First-principles data

| compound | symmetry | functional | calculated band gap [eV] |
|---|---|---|---|
| C26H28CoF2N4O10 | P-1 | HSE | 4.28 |